First-principles data

alpha-SeSn by rVV10 => cell volume V (Z = 4) 231.0 Å³, volume per atom 28.88 Å³
Ge₃Si₃Sn₂ in Cm by PET-OMAD-S (machine-learned potential) => volume of the conventional unit cell 387.2 Å³, number of formula units Z 2
K4Y3BiSe8 in R-3m by r²SCAN+rVV10 => unit-cell volume (hexagonal axes, 48 atoms) 1388 Å³
Rh₂TiZn in Pmmm by DFT-r2SCAN => unit cell volume (4 atoms) 55.78 Å³
La₂NPSe₄ in P2₁ by r²SCAN+rVV10 => volume of the unit cell (80 atoms) 1887 Å³
LaPtRhY in Amm2 by r²SCAN+SOC => volume of the conventional unit cell 183.8 Å³, number of formula units Z 2
Al₃GdIn in I4mm by SevenNet-l3i5 (machine-learned potential) (remark: not the ground state) => cell volume (Z = 2) 216.3 Å³
rock salt OSr in Fm-3m by RPBE => unit cell volume 145.3 Å³, number of formula units Z 4
In3P2As in I-4m2 by DFT-PBEsol => unit cell volume (Z = 2) 315.3 Å³
Cd₂SeTe in R3m by DFT-PBEsol => unit cell volume (hexagonal axes) 381.2 Å³, number of formula units Z 3
N₆TiZn₃Zr₂ in P31m by PET-OMat-S+D3(BJ) (machine-learned potential) => unit cell volume (Z = 1) 140.6 Å³
B₂CaCo₂Ni in Cmmm by DFT-r2SCAN => unit cell volume 129.0 Å³, number of atoms in the cell 12
FHKRb in R3m by DFT-r2SCAN => cell volume (hexagonal axes, 12 atoms) 267.5 Å³
CrH₅K₂ in P4/mmm by DFT-PBEsol (remark: not the ground state) => unit-cell volume (Z = 1) 124.8 Å³
NNb₃Zn₃ in Fd-3m by DFT-r2SCAN => volume of the unit cell 1569 Å³, number of formula units Z 16
AcMnN₂ in Cmce by DFT-r2SCAN => unit cell volume 481.9 Å³, number of formula units Z 8